## hexagonal Th5Bi3 [P63/mcm]
r2SCAN+rVV10 results
dNN(Th–Th): 3.23 Å
shortest Th–Bi bond length: 3.24 Å

## trigonal Mn3Fe2Pd [P3m1], constrained to the Mn3Fe2Ni lattice
r2SCAN results
remark: doubtful: a control may not isolate what it is meant to, or may not be quite as described
single-crystal elastic constant C13: 95.56 GPa
single-crystal elastic constant C33: 367.2 GPa
single-crystal elastic constant C44: 68.24 GPa
highest spin moment of any atom: 3.599 μ_B